Simulation summary

When ordered Sc3AsTe0.5S1.5 [C2/m] is calculated with r2SCAN, the mean Bader charge (Sc) is 1.63 e, the mean Bader charge (As) is -1.80 e, the mean Bader charge (Te) is -1.30 e and the mean Bader charge (S) is -1.62 e.
When Bi2TiO5 [Cmcm] is calculated with r2SCAN, the mean Bader charge (Bi) is 1.94 e, the mean Bader charge (Ti) is 2.31 e and the mean Bader charge (O) is -1.24 e.
We ran r2SCAN+rVV10 on C3H7NO2 [Pna21] and found that its mean Bader charge (C) is 0.68 e, its mean Bader charge (H) is 0.25 e, its mean Bader charge (O) is -1.28 e and its mean Bader charge (N) is -1.19 e.
We ran r2SCAN on MgIrSn [P4/nmm] and found that its mean Bader charge (Mg) is 1.59 e, its mean Bader charge (Ir) is -1.47 e and its mean Bader charge (Sn) is -0.12 e.
We ran r2SCAN+rVV10 on Cs3Cd2Cl7 [I4/mmm] and found that its mean Bader charge (Cs) is 0.87 e, its mean Bader charge (Cd) is 1.23 e and its mean Bader charge (Cl) is -0.73 e.
When C5H7ClNO4PZn [P21/c] is calculated with r2SCAN+rVV10, the mean Bader charge (Cl) is -0.70 e.
When La2PdCu3P4 [P-4m2] is calculated with r2SCAN, the mean Bader charge (La) is 1.64 e, the mean Bader charge (Pd) is -0.36 e, the mean Bader charge (Cu) is 0.15 e and the mean Bader charge (P) is -0.84 e.
When CaPtP2 [P2/m] is calculated with r2SCAN, the mean Bader charge (Ca) is 1.46 e, the mean Bader charge (Pt) is -0.57 e and the mean Bader charge (P) is -0.44 e.
When Ba4SnBi4 [P4_2/nmc] is calculated with r2SCAN+rVV10, the mean Bader charge (Ba) is 1.29 e, the mean Bader charge (Sn) is 0.01 e and the mean Bader charge (Bi) is -1.30 e.
We ran r2SCAN on KLaCdO3 [P2_1/m] and found that its mean Bader charge (K) is 0.79 e, its mean Bader charge (La) is 2.04 e, its mean Bader charge (Cd) is 1.19 e and its mean Bader charge (O) is -1.34 e.
We ran r2SCAN on Ti2NiRu [P4/mmm] and found that its mean Bader charge (Ti) is 1.38 e, its mean Bader charge (Ni) is -1.23 e and its mean Bader charge (Ru) is -1.52 e.
We ran r2SCAN on Ba3AlSn2O9 [P-3m1] and found that its mean Bader charge (Ba) is 1.57 e, its mean Bader charge (Al) is 2.60 e, its mean Bader charge (Sn) is 2.57 e and its mean Bader charge (O) is -1.38 e.
When Ta2W2Ru [I4/mmm] is calculated with r2SCAN, the mean Bader charge (Ta) is 0.98 e, the mean Bader charge (W) is -0.36 e and the mean Bader charge (Ru) is -1.25 e.
We ran r2SCAN on CuAgAu2 [Pmm2] and found that its mean Bader charge (Cu) is 0.34 e, its mean Bader charge (Ag) is 0.21 e and its mean Bader charge (Au) is -0.28 e.
When C6H10O6 [C2] is calculated with r2SCAN+rVV10, the mean Bader charge (C) is 0.91 e, the mean Bader charge (H) is 0.18 e and the mean Bader charge (O) is -1.21 e.
We ran r2SCAN on SrAgZn [C2/m] and found that its mean Bader charge (Sr) is 1.33 e, its mean Bader charge (Ag) is -0.88 e and its mean Bader charge (Zn) is -0.45 e.
We ran r2SCAN on Sc2Pd4Au3 [C2/m] and found that its mean Bader charge (Sc) is 1.69 e, its mean Bader charge (Pd) is -0.42 e and its mean Bader charge (Au) is -0.57 e.
We ran r2SCAN on NdFe4Al8 [I4/mmm] and found that its mean Bader charge (Nd) is 1.30 e, its mean Bader charge (Fe) is -1.65 e and its mean Bader charge (Al) is 0.66 e.
We ran r2SCAN+U on CeIn3Cl6 [P21/c] and found that its mean Bader charge (Ce) is 2.09 e, its mean Bader charge (In) is 0.81 e and its mean Bader charge (Cl) is -0.75 e.
We ran r2SCAN on Zr2Zn16Ga [R3m] and found that its mean Bader charge (Zr) is 1.44 e, its mean Bader charge (Zn) is -0.16 e and its mean Bader charge (Ga) is -0.29 e.
We ran r2SCAN+rVV10 on Cs4InBr7 [C2] and found that its mean Bader charge (Cs) is 0.84 e, its mean Bader charge (In) is 1.48 e and its mean Bader charge (Br) is -0.69 e.
When C12H16FeN6O2S2 [P-1] is calculated with r2SCAN+rVV10, the mean Bader charge (Fe) is 1.42 e, the mean Bader charge (C) is 0.44 e, the mean Bader charge (O) is -1.21 e, the mean Bader charge (N) is -1.33 e, the mean Bader charge (H) is 0.21 e and the mean Bader charge (S) is 0.13 e.
We ran r2SCAN on MgRuO4 [P2_1/c] and found that its mean Bader charge (Mg) is 1.77 e, its mean Bader charge (Ru) is 2.30 e and its mean Bader charge (O) is -1.02 e.
We ran r2SCAN+rVV10 on C17H12MnNO4 [P-1] and found that its mean Bader charge (N) is -1.31 e, its mean Bader charge (H) is 0.06 e, its mean Bader charge (Mn) is 1.30 e, its mean Bader charge (C) is 0.25 e and its mean Bader charge (O) is -1.22 e.